{"compound": "orthorhombic Zn5Co7BC2", "space_group": "Pmma, #51", "method": "DFT (PBE)", "total spin moment per formula unit [μB]": 0.46}
{"compound": "tetragonal VLi2Te2", "space_group": "P-4m2, #115", "method": "DFT (PBE)", "remark": "another spin order may be lower", "total spin moment per formula unit [μB]": 3.0}
{"compound": "Sc4Zr5C6N2HF", "space_group": "R3m", "method": "DFT (r2SCAN)", "total spin moment per formula unit [μB]": 0.00}
{"compound": "tetragonal RuLaP", "space_group": "P4/nmm, #129", "method": "DFT (PBE)", "total spin moment per formula unit [μB]": 0.00}
{"compound": "Ho2SbO2", "space_group": "I4/mmm", "method": "mBEEF", "remark": "other calculations of this phase find no net moment", "total spin moment per formula unit [μB]": 7.90}
{"compound": "HoOs2Si2", "space_group": "I4/mmm", "method": "DFT (PBE)", "remark": "4f moments left out", "total spin moment per formula unit [μB]": 0.00}
{"compound": "triclinic Co2BPSe6", "space_group": "P-1, #2", "method": "r2SCAN+rVV10", "total spin moment per formula unit [μB]": 0.00}
{"compound": "tetragonal Cd2Au4Na", "space_group": "I4/mmm, #139", "method": "DFT (r2SCAN)", "total spin moment per formula unit [μB]": 0.00}
{"compound": "tetragonal CdBeGe2Sb4", "space_group": "I-4, #82", "method": "DFT (r2SCAN)", "total spin moment per formula unit [μB]": 0.00}
{"compound": "cubic Cr2Ta", "space_group": "Fd-3m, #227", "method": "DFT (r2SCAN)", "total spin moment per formula unit [μB]": 0.00}
{"compound": "tetragonal CdCuF4", "space_group": "I4/mcm, #140", "method": "r2SCAN+U", "total spin moment per formula unit [μB]": 0.00}
{"compound": "cubic CdAu2Ti", "space_group": "Fm-3m, #225", "method": "DFT (r2SCAN)", "total spin moment per formula unit [μB]": 0.00}